## AgPH₂Se₂ [C2/m]
r²SCAN+rVV10 results
H NQCC (absolute value): 0.111 MHz
highest NQR transition frequency for H: 0.084 MHz

## ZrRuZn2 [Pmmn]
r²SCAN results
Ru NQCC (absolute value): 64.8 MHz
highest NQR transition frequency for Ru: 19.4 MHz
electric field gradient (EFG) Vzz at zinc nuclei: -2.87 ×10²¹ V/m²
asymmetry parameter η of the Zn EFG tensor: 0.76
Zn NQCC (absolute value): 8.47 MHz
highest NQR transition frequency for Zn: 2.33 MHz

## Mg₂Ni₃Zn [R3̄m]
r²SCAN results
Ni NQCC (absolute value): 19.2 MHz
highest NQR transition frequency for Ni: 9.70 MHz
electric field gradient (EFG) Vzz at zinc nuclei: -8.43 ×10²¹ V/m²
asymmetry parameter η of the Zn EFG tensor: 0.00
Zn NQCC (absolute value): 24.9 MHz
highest NQR transition frequency for Zn: 7.46 MHz

## NaSr₂ [I4/mmm]
r²SCAN results
Sr NQCC (absolute value): 0.935 MHz
highest NQR transition frequency for Sr: 0.156 MHz

## RbCo₂RhCl₈ [R3̄]
r²SCAN+U+rVV10 results
Co NQCC (absolute value): 12.4 MHz
highest NQR transition frequency for Co: 2.67 MHz
electric field gradient (EFG) Vzz at rhodium nuclei: -0.76 ×10²¹ V/m²
asymmetry parameter η of the Rh EFG tensor: 0.00

## SrNi2Si2N [I4/mmm]
r²SCAN results
N NQCC (absolute value): 0.441 MHz
highest NQR transition frequency for N: 0.331 MHz

## BaZn2Al2 [I4/mmm]
r²SCAN results
Zn NQCC (absolute value): 6.52 MHz
highest NQR transition frequency for Zn: 1.96 MHz
electric field gradient (EFG) Vzz at aluminum nuclei: 0.39 ×10²¹ V/m²
asymmetry parameter η of the Al EFG tensor: 0.00
Al NQCC (absolute value): 1.38 MHz
highest NQR transition frequency for Al: 0.413 MHz

## Na₂Au₂Zn [Immm]
r²SCAN results
Zn NQCC (absolute value): 24.3 MHz
highest NQR transition frequency for Zn: 6.46 MHz

## Ca2Pt3CuSb4 [P-4m2]
r²SCAN results
Cu NQCC (absolute value): 4.96 MHz
highest NQR transition frequency for Cu: 2.48 MHz

## La₂RuAgN [P4/mmm]
r²SCAN results
Ru NQCC (absolute value): 191 MHz
highest NQR transition frequency for Ru: 57.2 MHz
electric field gradient (EFG) Vzz at silver nuclei: -2.36 ×10²¹ V/m²
asymmetry parameter η of the Ag EFG tensor: 0.00
electric field gradient (EFG) Vzz at nitrogen nuclei: -3.14 ×10²¹ V/m²
asymmetry parameter η of the N EFG tensor: 0.00

## Sr₂ZnSbS₅ [Cmc2₁]
r²SCAN results
Sb NQCC (absolute value): 95.7 MHz
highest NQR transition frequency for Sb: 28.7 MHz

## LaCrFeC2 [I-4m2]
r²SCAN results
Cr NQCC (absolute value): 17.8 MHz
highest NQR transition frequency for Cr: 8.90 MHz
electric field gradient (EFG) Vzz at iron nuclei: 2.84 ×10²¹ V/m²
asymmetry parameter η of the Fe EFG tensor: 0.00
electric field gradient (EFG) Vzz at carbon nuclei: -0.99 ×10²¹ V/m²
asymmetry parameter η of the C EFG tensor: 0.90

## Y2FeGaC [P4/mmm]
r²SCAN results
Ga NQCC (absolute value): 3.26 MHz
highest NQR transition frequency for Ga: 1.71 MHz
electric field gradient (EFG) Vzz at carbon nuclei: -1.90 ×10²¹ V/m²
asymmetry parameter η of the C EFG tensor: 0.02

## Cs₂Re₂S₅ [R3̄c]
r²SCAN+rVV10 results
Re NQCC (absolute value): 506 MHz
highest NQR transition frequency for Re: 152 MHz

## SrMg₂Ga [Cmcm]
r²SCAN results
Mg NQCC (absolute value): 2.93 MHz
highest NQR transition frequency for Mg: 0.872 MHz
electric field gradient (EFG) Vzz at gallium nuclei: -2.08 ×10²¹ V/m²
asymmetry parameter η of the Ga EFG tensor: 0.95
Ga NQCC (absolute value): 8.62 MHz
highest NQR transition frequency for Ga: 4.92 MHz

## CaLaGa₃O₇ [Cmm2]
r²SCAN results
La NQCC (absolute value): 99.8 MHz
highest NQR transition frequency for La: 21.3 MHz

## Ni₆Zn₂Al [P6̄2m]
r²SCAN results
Al NQCC (absolute value): 4.50 MHz
highest NQR transition frequency for Al: 1.35 MHz

## Y₂NiPd [P2₁/m]
r²SCAN results
Pd NQCC (absolute value): 80.7 MHz
highest NQR transition frequency for Pd: 22.1 MHz

## Sc₂Pd₄ZnSn [R3̄m]
r²SCAN results
Zn NQCC (absolute value): 0.740 MHz
highest NQR transition frequency for Zn: 0.222 MHz
electric field gradient (EFG) Vzz at tin nuclei: 0.24 ×10²¹ V/m²
asymmetry parameter η of the Sn EFG tensor: 0.00

## Sr2CaP4 [Fdd2]
r²SCAN+rVV10 results
Ca NQCC (absolute value): 2.82 MHz
highest NQR transition frequency for Ca: 0.584 MHz

## Hg₃GeO₂F₆ [P3̄m1]
r²SCAN+rVV10 results
O NQCC (absolute value): 6.64 MHz
highest NQR transition frequency for O: 1.99 MHz
electric field gradient (EFG) Vzz at fluorine nuclei: 13.9 ×10²¹ V/m²
asymmetry parameter η of the F EFG tensor: 0.20

## SnP₂Se₃S₃ [R3]
r²SCAN+rVV10 results
S NQCC (absolute value): 28.9 MHz
highest NQR transition frequency for S: 16.7 MHz

## Mg₂Hf₂Rh₃ [R3̄m]
r²SCAN results
Hf NQCC (absolute value): 1671 MHz
highest NQR transition frequency for Hf: 358 MHz

## Ru₃Sn₂S₂ [R3̄m]
r²SCAN results
S NQCC (absolute value): 4.34 MHz
highest NQR transition frequency for S: 2.17 MHz

## NiAlON [P4/nmm]
r²SCAN results
Al NQCC (absolute value): 9.24 MHz
highest NQR transition frequency for Al: 2.77 MHz
electric field gradient (EFG) Vzz at oxygen nuclei: -3.30 ×10²¹ V/m²
asymmetry parameter η of the O EFG tensor: 0.00
O NQCC (absolute value): 2.04 MHz
highest NQR transition frequency for O: 0.613 MHz

## Nb₂Mo₂C₃ [C2/m]
r²SCAN results
Mo NQCC (absolute value): 3.77 MHz
highest NQR transition frequency for Mo: 1.13 MHz

## La₃GaO [P4/mmm]
r²SCAN results
O NQCC (absolute value): 1.31 MHz
highest NQR transition frequency for O: 0.392 MHz

## CsLaMo₂O₈ [P3̄m1]
r²SCAN results
La NQCC (absolute value): 50.2 MHz
highest NQR transition frequency for La: 10.8 MHz
electric field gradient (EFG) Vzz at molybdenum nuclei: 0.72 ×10²¹ V/m²
asymmetry parameter η of the Mo EFG tensor: 0.00
Mo NQCC (absolute value): 0.382 MHz
highest NQR transition frequency for Mo: 0.115 MHz

## CaZnP2O7 [P21/c]
r²SCAN results
Zn NQCC (absolute value): 16.7 MHz
highest NQR transition frequency for Zn: 4.74 MHz

## ordered Sr₀.₅Ca₀.₅Ga [Cmcm]
r²SCAN results
Ca NQCC (absolute value): 1.97 MHz
highest NQR transition frequency for Ca: 0.422 MHz
electric field gradient (EFG) Vzz at gallium nuclei: -3.68 ×10²¹ V/m²
asymmetry parameter η of the Ga EFG tensor: 0.37
Ga NQCC (absolute value): 15.2 MHz
highest NQR transition frequency for Ga: 7.77 MHz

## GdCu₂ScO₂Se₂ [P4mm]
r²SCAN results
Cu NQCC (absolute value): 7.49 MHz
highest NQR transition frequency for Cu: 3.77 MHz
electric field gradient (EFG) Vzz at scandium nuclei: 5.94 ×10²¹ V/m²
asymmetry parameter η of the Sc EFG tensor: 0.00
Sc NQCC (absolute value): 31.6 MHz
highest NQR transition frequency for Sc: 6.77 MHz

## LaNiBi2 [P4/nmm]
r²SCAN+rVV10 results
Ni NQCC (absolute value): 3.12 MHz
highest NQR transition frequency for Ni: 1.56 MHz